Task: estimate the DFT-LDA result for Li2AuTaTe4 [P-42m] (compare: mixture).
Answer: V0 (LDA) 30.21 Å^3/atom and formation energy in the local density approximation -0.452 eV per atom